crystal, space group, method, top of the phonon spectrum by r2SCAN [cm⁻¹], lowest phonon among the waves that double the cell (negative if imaginary) by r2SCAN [cm⁻¹], ratio of the lowest phonon gap's upper edge to its lower (1 if there is no gap) by r2SCAN, root-mean-square displacement of Ni along one axis at 0 K by r2SCAN [Å], mean frequency of Ni's vibrations by r2SCAN [cm⁻¹], mean force constant of Ni by r2SCAN [N/m]
CeNiAl, P-62m, "r2SCAN, harmonic", 343, 61, 1.1, 0.0485, 133, 66